| formula | space group | method | result |
|---|---|---|---|
| Pd$_{2}$Pt$_{3}$ | No. 139 | r2SCAN | conventional cell volume (Z = 2) 151.4 Å³ |
| TiMoSi2C4 | P3m1 | r²SCAN+SOC | conventional cell volume (8 atoms) 93.51 Å³; volume per atom 11.69 Å³ |
| Fe$_{3}$NiSi | No. 160 | r2SCAN | conventional cell volume (hexagonal axes) 168.5 Å³; number of formula units Z 3 |
| BaCuP | No. 194 | vdW-DF | conventional cell volume (Z = 2) 151.5 Å³ |
| Au2Ag2Ga | C2/c | SevenNet-l3i5 (machine-learned potential) | conventional cell volume 356.7 Å³; number of formula units Z 4 |
| YbMn$_{2}$Sb$_{2}$ | No. 164 | r2SCAN | conventional cell volume 128.0 Å³; number of formula units Z 1 |
| Nb2WZn | P4/mmm | r2SCAN | conventional cell volume (Z = 1) 65.88 Å³ |
| Sn$_{32}$GeS$_{7}$F$_{48}$ | No. 146 | r2SCAN | conventional cell volume (hexagonal axes, 264 atoms) 5156 Å³ |
| indium trifluoride | No. 167 | r2SCAN | conventional cell volume (hexagonal axes) 355.2 Å³; number of atoms in the cell 24 |
| Sr$_{2}$OsO$_{6}$ | No. 147 | r2SCAN | conventional cell volume 113.8 Å³; number of atoms in the cell 9 |
| WC-type chromium monocarbide | - | PBEsol | conventional cell volume 16.16 Å³; number of atoms in the cell 2 |
| VWB$_{4}$ | No. 186 | r2SCAN | conventional cell volume (12 atoms) 104.4 Å³ |
| Mn$_{3}$FeAg$_{2}$Al$_{6}$ | No. 107 | PET-OMat-S (machine-learned potential) | conventional cell volume 338.5 Å³; number of formula units Z 2 |
| BeCdSiO$_{4}$ | No. 82 | HSE06 | conventional cell volume (14 atoms) 159.3 Å³; volume per atom 11.38 Å³ |
| NbV$_{3}$O$_{8}$ | No. 8 | r²SCAN+U | conventional cell volume (Z = 2) 292.3 Å³ |
| KScFe$_{2}$O$_{4}$ | No. 123 | PET-OMat-S (machine-learned potential) | conventional cell volume (8 atoms) 108.9 Å³; volume per atom 13.62 Å³ |
| indium monochloride | No. 63 | PBEsol | conventional cell volume 220.6 Å³; number of formula units Z 4 |
| Sr$_{2}$CuTaO$_{6}$ | No. 225 | r2SCAN | conventional cell volume 488.0 Å³; number of formula units Z 4 |
| GaIn$_{2}$As$_{3}$ | No. 63 | PBEsol | conventional cell volume 608.8 Å³; number of formula units Z 4 |
| GeSn$_{6}$C | No. 156 | PBEsol | conventional cell volume (8 atoms) 225.2 Å³ |
| Sc$_{4}$C$_{3}$ | No. 220 | r2SCAN | conventional cell volume 373.8 Å³; number of atoms in the cell 28 |
| Sr$_{2}$CuZn$_{2}$As$_{3}$ | No. 194 | HSE06 | conventional cell volume 361.9 Å³; number of atoms in the cell 16 |
| K2S2O5 | P21/m | r2SCAN | conventional cell volume (18 atoms) 316.0 Å³; volume per atom 17.55 Å³ |
| Mg$_{5}$ZrTa$_{3}$ | No. 5 | r2SCAN | conventional cell volume (Z = 2) 370.4 Å³ |
| SrLaGaSnO6 | P21 | r2SCAN | conventional cell volume 251.2 Å³; number of formula units Z 2; volume per atom 12.56 Å³ |
| BiSbTe$_{2}$Br$_{2}$ | No. 6 | rVV10 | conventional cell volume 214.4 Å³; number of formula units Z 1; volume per atom 35.74 Å³ |
| PbSbO$_{2}$I | No. 11 | AM05 | conventional cell volume (Z = 2) 243.3 Å³ |
| Cd4GeS6 | Cc | r2SCAN | conventional cell volume (44 atoms) 1048 Å³ |
| NaCd$_{2}$InTe$_{4}$ | No. 82 | r²SCAN+rVV10 | conventional cell volume (16 atoms) 575.7 Å³; volume per atom 35.98 Å³ |
| marcasite FeTe2 | Pnnm | PBE | conventional cell volume (Z = 2) 128.2 Å³ |
| Ba$_{4}$CoCuO$_{6}$ | No. 12 | HSE06 | conventional cell volume (Z = 2) 419.8 Å³ |
| InSnF$_{3}$ | No. 8 | rev-vdW-DF2 | conventional cell volume 208.0 Å³; number of formula units Z 2 |